Simulation summary

According to DFT (r2SCAN), tetragonal ZrTa3C4 (I4/mmm) has a bulk modulus of 312 GPa.